Computed values

Within PBE, NiH in Pm-3m, #221 is found to have a volume of the unit cell (Z = 3) of 43.98 Å³ and a volume per atom of 7.330 Å³.
LaAuS2 in Pmma, #51 was studied in HSE06, where its volume of the unit cell (Z = 2) equals 203.6 Å³.
Within MS-PBEl, BaSrZnAg in F-43m, #216 is found to have a volume of the unit cell of 524.7 Å³ and a number of formula units Z of 4.
half-Heusler NbCoSb was studied in r2SCAN+rVV10, where its volume of the unit cell equals 208.6 Å³, its number of atoms in the cell equals 12 and its volume per atom equals 17.38 Å³.
Within r2SCAN, MgBe2S4 in P21/c, #14 is found to have a volume of the unit cell of 238.7 Å³ and a number of formula units Z of 2.
Ba2H2BrCl3 in Pm, #6 was studied in PBEsol, where its volume of the unit cell (Z = 1) equals 198.8 Å³.
Sc4Sn3S12 in P2/m, #10 was studied in r2SCAN, where its volume of the unit cell (Z = 1) equals 433.6 Å³.
Within r2SCAN, Ag4V2O7 in P-3m1, #164 is found to have a volume of the unit cell (Z = 1) of 202.2 Å³.
Ti2Cu in I4/mmm, #139 was studied in PBE, where its volume of the unit cell equals 92.82 Å³ and its number of formula units Z equals 2.
Sb2S2Se in R-3m, #166 was studied in r2SCAN+D3(BJ), where its volume of the unit cell (hexagonal axes, 15 atoms) equals 376.8 Å³ and its volume per atom equals 25.12 Å³.
Within SevenNet-0 (machine-learned potential), Sc3TiPd12 in P-3m1 is found to have a volume of the unit cell (Z = 1) of 255.0 Å³.
Within r2SCAN, Sr2SnWO6 in P-62c, #190 is found to have a volume of the unit cell of 526.0 Å³ and a number of formula units Z of 4.